At the r2SCAN+U and HSE06 level, MgMn$_{2}$SnO$_{6}$ (R3) shows a stiffness coefficient c$_{15}$ of -1.1 GPa.